DFT results

| crystal | space group | functional | remark | result |
|---|---|---|---|---|
| TaNbC2 | P-6 | PET-OMat-S (machine-learned potential) | - | volume of the unit cell (12 atoms) 148.4 Å³ |
| CoCu3Sc4 | P4/mmm, No. 123 | DFT (PBEsol) | - | volume of the conventional unit cell 128.3 Å³; number of atoms in the cell 8; volume per atom 16.04 Å³ |
| B2 AgSc | Pm-3m | DFT (PBEsol) | - | unit-cell volume 38.78 Å³; number of formula units Z 1 |
| Cs2PtBr6 | P-3m1 | r2SCAN+rVV10 | - | unit cell volume (Z = 1) 298.3 Å³ |
| Pt4Pd | C2/m | DFT (PBEsol) | - | cell volume V (10 atoms) 149.2 Å³ |
| As2O3 | Fdd2, No. 43 | PBE+D3(BJ) | - | cell volume 683.1 Å³; number of formula units Z 8 |
| ZnCd2C3N6 | C2/m | optB88-vdW | - | volume of the conventional unit cell 304.7 Å³; number of formula units Z 2; volume per atom 12.69 Å³ |
| chalcopyrite ZnSnP2 | I-42d | WC | - | conventional cell volume 356.3 Å³; number of formula units Z 4 |
| FeHgO6Pu | P-31c, No. 163 | r2SCAN+U | - | unit cell volume 238.9 Å³; number of formula units Z 2; volume per atom 13.27 Å³ |
| BiGdO6RaSr | C2/c, No. 15 | r2SCAN meta-GGA | - | unit-cell volume 639.6 Å³; number of atoms in the cell 40 |
| YZnPtGe2 | F222 | BEEF-vdW | - | cell volume (Z = 4) 371.7 Å³ |
| CrGeIr2 | I4/mmm, No. 139 | r2SCAN meta-GGA | - | conventional cell volume (Z = 2) 110.7 Å³ |
| In9SrZn3 | C2/m, No. 12 | r2SCAN meta-GGA | - | cell volume V 636.2 Å³; number of formula units Z 2; volume per atom 24.47 Å³ |
| Si | Ia-3 | spline MEAM (force field) | - | unit cell volume 275.4 Å³; number of atoms in the cell 16 |
| HfReTi2 | Immm, No. 71 | MS0 | - | cell volume (Z = 2) 138.5 Å³ |
| Al4CoNiRu2 | I-4m2, No. 119 | DFT (PBEsol) | - | unit cell volume (32 atoms) 397.0 Å³; volume per atom 12.41 Å³ |
| Y2LuF3Br6 | C2/m | r2SCAN+rVV10 | - | volume of the unit cell 667.0 Å³; number of formula units Z 2; volume per atom 27.79 Å³ |
| SeTi | P-6m2, No. 187 | r2SCAN meta-GGA | - | volume of the unit cell (Z = 1) 34.20 Å³; volume per atom 17.10 Å³ |
| Mo2W | Cmme, No. 67 | DFT (PBEsol) | - | volume of the conventional unit cell 185.4 Å³; number of formula units Z 4; volume per atom 15.45 Å³ |
| insizwaite (Bi2Pt) | - | DFT (PBEsol) | - | volume of the conventional unit cell 303.9 Å³; number of formula units Z 4 |
| AuIn | Pnma, No. 62 | DFT (PBEsol) | - | cell volume V (Z = 4) 165.6 Å³ |
| MgCuIn4S8 | F-43m | PET-MAD-S 1.6 (machine-learned potential) | - | unit-cell volume (56 atoms) 1217 Å³; volume per atom 21.74 Å³ |
| Li6O7V2 | P-1, No. 2 | r2SCAN+U | - | cell volume (15 atoms) 133.7 Å³ |
| Au2C2N2OS | Pm, No. 6 | DFT-LDA | doubtful: it relaxed to a cell whose proportions differ from the given one's by over 8% | volume of the unit cell (Z = 1) 128.1 Å³ |